DFT results

| Crystal | Symmetry | Theory | Result |
|---|---|---|---|
| Al1 Cu2 Fe4 Hf4 In3 Rh2 | Fmm2 | DFT (PBEsol) | unit cell volume (64 atoms) 965.6 Å³ |
| Ag2 Be1 S4 Si1 | P1 | hybrid DFT (HSE06) | unit-cell volume 463.2 Å³; number of formula units Z 3 |
| Hf5 Ir4 Os2 Sn3 | R3m | DFT (PBE) | cell volume V (hexagonal axes, 42 atoms) 803.9 Å³ |
| Gd2Mn2O7 | Fd-3m | DFT (r2SCAN) | volume of the conventional unit cell 997.0 Å³; number of formula units Z 8 |
| Al1 Ga1 In2 N4 | I-4 | DFT (LDA) | unit cell volume (16 atoms) 203.7 Å³ |
| C2 Co1 Gd1 | Amm2 | r2SCAN+rVV10 | unit-cell volume (Z = 2) 96.96 Å³ |
| Cr1 Li1 O4 Tc1 | P21 | r2SCAN+U | cell volume V 284.8 Å³; number of atoms in the cell 28 |
| epsilon-trinickel nitride | - | DFT (r2SCAN) | unit-cell volume 76.80 Å³; number of atoms in the cell 8 |
| lanthanum(II) chloride | I4/mmm | r2SCAN+rVV10 | unit cell volume 149.0 Å³; number of formula units Z 2 |
| Ga1 S9 Sb1 Sm4 | Aea2 | r2SCAN+D4 | volume of the unit cell 2728 Å³; number of formula units Z 8 |
| MgHgSn2P4 | I-4 | DFT (r2SCAN) | unit cell volume 402.7 Å³; number of atoms in the cell 16 |
| CsSbF6 | P63mc | DFT (PBE) | unit cell volume 608.2 Å³; number of formula units Z 2 |
| As2 Br3 Sb1 Sr6 | C2/m | DFT (r2SCAN) | unit-cell volume (24 atoms) 829.5 Å³; volume per atom 34.56 Å³ |
| H5 Li2 Pt2 | Imma | DFT (r2SCAN) | volume of the conventional unit cell (36 atoms) 315.4 Å³ |
| Ni1 Te2 Zr6 | P-62m | DFT (PBEsol) | conventional cell volume 184.4 Å³; number of atoms in the cell 9 |
| uranium(IV) oxide | Fm-3m | r2SCAN+rVV10 | cell volume V (Z = 4) 162.0 Å³; volume per atom 13.50 Å³ |
| Hf4 P1 | Pm-3m | DFT (LDA) | cell volume 107.5 Å³; number of formula units Z 1; volume per atom 21.50 Å³ |
| Hf1 Mo3 N4 | Cmmm | vdW-DF-C09 | unit-cell volume (Z = 2) 166.1 Å³ |
| Co2 Ni1 Pt1 Si4 | Pm | PET-OMat-S (machine-learned potential) | unit cell volume (Z = 1) 102.1 Å³; volume per atom 12.76 Å³ |
| NaCl-type cadmium(II) telluride | - | DFT (LDA) | volume of the unit cell (8 atoms) 210.7 Å³; volume per atom 26.33 Å³ |
| Ag3 Al4 C2 Ta4 | P-3m1 | DFT (r2SCAN) | volume of the unit cell (13 atoms) 198.6 Å³ |
| Bi8 In4 Nb3 O28 Tc1 | P1 | DFT (r2SCAN) | unit cell volume (44 atoms) 632.3 Å³ |
| RaAu2Cl6 | Immm | PET-MAD-S 1.6 (machine-learned potential) | unit cell volume (Z = 2) 505.1 Å³; volume per atom 28.06 Å³ |
| Nb1 O6 Sr2 Ti1 | P4/mmm | DFT (PBEsol) | volume of the conventional unit cell 124.1 Å³; number of atoms in the cell 10 |
| In2 Mg1 | C2/m | DFT (r2SCAN) | volume of the conventional unit cell (12 atoms) 288.4 Å³; volume per atom 24.03 Å³ |
| Cd1 Cu4 Y1 | F-43m | DFT (PBEsol) | volume of the unit cell (Z = 4) 359.6 Å³ |
| Cr1 Cs3 O8 | I-42m | DFT (PBEsol) | volume of the unit cell 423.7 Å³; number of formula units Z 2 |
| B1 In1 N2 | P-4m2 | PET-OMat-S+D3(BJ) (machine-learned potential) | volume of the unit cell (4 atoms) 40.02 Å³; volume per atom 10.01 Å³ |
| Au5 Cu2 Zn5 | C2/m | DFT (r2SCAN) | unit cell volume (Z = 2) 359.5 Å³; volume per atom 14.98 Å³ |
| magnesium tin nitride | R3m | PET-MAD-S 1.6 (machine-learned potential) | volume of the unit cell (hexagonal axes, Z = 3) 169.3 Å³ |
| As6 H2 Si5 | I-43m | DFT (r2SCAN) | cell volume 1160 Å³; number of atoms in the cell 52 |
| RuRh | P-3m1 | DFT (LDA) | volume of the conventional unit cell 52.78 Å³; number of atoms in the cell 4; volume per atom 13.20 Å³ |